Simulation summary

Hf2MoPd [P4/mmm]
functional: r2SCAN
calculated energy gap: 0.0 eV